* EuAcO3 in Pnma: DFT (r2SCAN) conventional cell volume (20 atoms) 334.4 Å³, volume per atom 16.72 Å³
* TlCr₂ in #139: PET-OMat-S (machine-learned potential) unit-cell volume (6 atoms) 100.4 Å³